Computed values

Task: estimate the r2SCAN with HSE06 band edges result for a N_O center in KNaNdTaO₅ (P4/nmm) (direct coordinates 0.25 0.25 0.97, Wyckoff symbol 2c) (remark: 4f levels left out).
Answer: (0/-1) level relative to the valence band maximum 1.91 eV and (0/-1) level's depth below the conduction band minimum 3.07 eV

Q: What does optB88-vdW give for Ru₃Rh₂Ag (P3m1)?
A: The computed band gap is 0.00 eV.